Calculated properties

Ni<sub>16</sub>O<sub>32</sub>Ti<sub>7</sub>Zr [P-43m, no. 215] | HSE06 (remark: the magnetic order is undecided) | total spin moment 32.00 μB per formula unit
spinel LiO<sub>4</sub>V<sub>2</sub> | SCAN | total magnetic moment 3.00 μB/formula unit